DFT results

When SrPm4S5 (space group No. 166) is calculated with DFT (r2SCAN) (remark: 4f moments left out), the magnetic moment per formula unit is 0.00 μB.